DFT results

r2SCAN+D3(BJ) predicts that Hf₃STe₄Se [#1] has a mean distance from Te to its 3 nearest neighbours of 2.886 Å. r2SCAN+rVV10 gives V2CSe2 [P-3m1] a field gradient Vzz (Se) of -14.3 ×10²¹ V/m² and a field gradient's asymmetry (Se) of 0.03. r2SCAN predicts that ordered GaAs₀.₇₅P₀.₂₅ [#215] (remark: signs depend on the cell's orientation) has an electrons' part of the Pockels coefficient (r41) of 2.80 pm/V. r2SCAN gives BaCu₅In [#119] a wavelength (dip in reflectance) of 480 nm and a reflectance (dip in reflectance) of 48 %. r2SCAN predicts that La₆Rh₂O [#14] has a volume of 27.8 Å³/atom. r2SCAN gives VCuSi [#14] (remark: the magnetic order is undecided) a largest atomic moment of 0.29 μB, a magnetisation of 0.04 T, a size of the spin polarisation at Fermi level of 8 % and a lead of parallel spins over the best other order of 0.0 meV per magnetic atom. r2SCAN with HSE06 band edges gives a missing oxygen atom (v_O) in AgMgAsO₄ [#82] (remark: further charges may be stable) a unpaired electrons (charge +1) of 1 and a unpaired electrons (charge 0) of 0.00. r2SCAN predicts that MnAu₅Sb [#123] has a states at the Fermi level of 0.40 per eV per atom. r2SCAN gives Co3Ga [Fm-3m] a lattice constant a of 5.673 Å, a density of 8.966 g/cm³ and a mean distance to the nearest neighbour of 2.457 Å. r2SCAN+D3(BJ) predicts that Ga2Sb2SeSTe4 [P2/m] (remark: without LO-TO splitting) has a highest zone-center phonon frequency of 221 cm-1. r2SCAN predicts that FePd12Sn3 [P4/mmm] has a magnetisation of 0.22 T and a spin polarisation at Fermi level of -27 %. r2SCAN+rVV10 gives tetragonal WSi₂(001) on top of cubic RbAu(110) a shortest distance across of 2.41 Å and an interface dipole of 1.92 eV. r2SCAN gives GeRu₂O₅ [#31] a density of 7.17 g/cm³, an energy above competing phases of 63 meV/atom, a cohesive energy of 5.12 eV/atom and a states at Fermi level of 0.38 per eV per atom. r2SCAN predicts that PbTcO₃ [#227] has a reflectance (450 nm) of 27 %, a reflectance (550 nm) of 19 %, a reflectance (633 nm) of 21 % and a reflectance (650 nm) of 22 %. PBEsol gives SrSiSO₆ [#149] a calculated smallest direct gap of 4.517 eV. r2SCAN predicts that Ti₃Cu₄Si₆ [#139] has a field gradient Vzz (Cu) of 1.02 ×10²¹ V/m², a field gradient's asymmetry (Cu) of 0.39, a quadrupole coupling size (Cu) of 5.41 MHz and a highest NQR line (Cu) of 2.77 MHz. r2SCAN gives Dy3PbC [Pm-3m] (remark: 4f moments left out) a net magnetic moment of 0.00 μB/atom. r2SCAN gives NaPaN₂ [#166] an energy given off on taking up solid Mg of 0.58 eV per Mg atom and a mass that the first step takes up as Mg of 5.2 %. r2SCAN+U predicts that RbVBP₂O₈(OH) [#14] has an effective density of valence states at 300 K of 4.7e+20 per cm³, a distance to the next valence band of its spin of 0.00 eV and a distance to the valence top of the other spin of 1.90 eV. r2SCAN shifted to the HSE06 gap predicts that BaZnV₂O₇ [#14] has a refractive index at 589 nm (perpendicular to the ab plane) of 1.99, a refractive index at 589 nm (along b) of 2.07 and a refractive index at 589 nm (along a) of 2.09. PBE0+SOC predicts that Zn2HfTiO6 [R3] has a lowest optical phonon at the zone centre (negative if imaginary) of 100.1 cm⁻¹. r2SCAN+rVV10 gives Na₂PrSmSe₄ [#10] (remark: 4f levels left out) a calculated band gap of 2.06 eV. r2SCAN+rVV10 with HSE06 band edges predicts that a nitrogen atom occupying a tellurium lattice site (N_Te) in CuGa₂AsTe₂ [#119] (in the growth regime where the defect forms most readily) has a formation energy with Fermi level in mid gap of 2.24 eV. r2SCAN gives CsKZrF6 [P312] (-3% biaxial strain in the (10-10) plane) (remark: without LO-TO splitting) a highest zone-center phonon frequency of 569 cm-1. r2SCAN with HSE06 band edges gives a native titanium interstitial (Tiᵢ) in ordered Hf₀.₇₅Ti₀.₂₅O₂ [#2] (remark: further charges may be stable) a transition level above valence band (+4/+3) of 2.03 eV, a transition level below conduction band (+4/+3) of 2.56 eV, a transition level above valence band (+3/+2) of 3.00 eV and a transition level below conduction band (+3/+2) of 1.59 eV. r2SCAN gives Ta₅Ru₆Ge [#71] a shear modulus of 95.0 GPa, a Young's modulus of 255 GPa, a Poisson ratio of 0.34, a density of 14.3 g/cm³, a hydrostatic bulk modulus of 267 GPa and a universal anisotropy index of 0.13. PBEsol predicts that MgV₂O₆ [#12] has a lowest optical phonon at the zone centre (negative if imaginary) of 90.58 cm⁻¹. r2SCAN predicts that Ca₂CuZn₄Ga₃ [#115] has an interband ε2 (3 eV) of 10 and an interband ε2 (5 eV) of 5.8. vdW-DF2 predicts that klockmannite CuSe [#194] has a calculated band gap of 0.00 eV. r2SCAN with spin–orbit coupling gives negative charge carriers (e⁻) in ReNCl₄ [#79] (remark: The undoped crystal's own electrons and holes change the coefficient by 10 μV/K or more up to 10¹⁹ per cm³ at 900 K, and the second set's often at heavier doping and lower temperature too. Those values hang on the gap, and on giving electrons and holes the same relaxation time. r2SCAN usually makes a gap too narrow. HSE06 gives these bands a gap of 1.87 eV) a Seebeck coefficient at 300 K (doping 1e+18 per cm³) of -594 μV/K, a Seebeck coefficient at 300 K (doping 1e+19 per cm³) of -396 μV/K, a Seebeck coefficient at 300 K (doping 1e+20 per cm³) of -206 μV/K and a Seebeck coefficient at 300 K (doping 1e+21 per cm³) of -68 μV/K. r2SCAN+rVV10 predicts that tetragonal AgGaSe₂(103) on top of 4H SiC(10-10) has a work of separation of 2.06 J/m² and a shortest distance across of 2.00 Å. r2SCAN predicts that CaSc₄ [#139] has a states at the Fermi level of 0.49 per eV per atom.